Computed values

At the PET-OMat-S (machine-learned potential) level, Pt_Fe[0] (site 2 of 3) in Fe3Co4Pt2Ni [P4mm] (relative to the pure elements, supercell of 40 atoms) shows an E_form of 0.0 eV.

According to r2SCAN meta-GGA, the (011) surface of LaGa6 [Cmcm] has a surface energy γ of 0.8 J/m^2.

According to GW (G₀W₀@r2SCAN), BeO [F-43m] has a calculated energy band gap of 10.2 eV. In experiments on BeO (P63mc), the band gap is 10.4 eV.

According to r2SCAN meta-GGA, L12 Fe3Al has a V/N of 12 Å^3/atom.